Q: What does Stillinger-Weber (force field) give for Hg₄S₃Se (space group P-43m, no. 215)?
A: The cell volume is 206.7 Å³ and the number of formula units Z is 1.

Task: estimate the r2SCAN0 result for AuCu3-type Pt₃Y.
Answer: unit-cell volume (Z = 1) 67.68 Å³

Task: estimate the SevenNet-l3i5 (machine-learned potential) result for C₂F₂InO₆Rb₅ (space group Pm, no. 6).
Answer: volume of the conventional unit cell 323.1 Å³ and number of formula units Z 1

Task: estimate the PBE+D3(BJ) result for GaHg₄O₈V (space group F222, no. 22).
Answer: cell volume (56 atoms) 847.9 Å³

Q: What does PBEsol+U give for Ba₂HfO₆Ta (space group P4/mmm, no. 123)?
A: The unit cell volume is 138.6 Å³ and the number of atoms in the cell is 10.

Task: estimate the LDA result for CuAu-I ordered InGaAs2 (space group P-4m2).
Answer: unit cell volume 98.87 Å³ and number of formula units Z 1

Task: estimate the r2SCAN result for CaScSe₂ (space group R-3m, no. 166).
Answer: volume of the conventional unit cell (hexagonal axes) 273.5 Å³ and number of formula units Z 3

Q: What does r2SCAN give for Co₃Pt₂W₃ (space group Pmm2, no. 25)?
A: The unit-cell volume is 113.3 Å³ and the number of formula units Z is 1.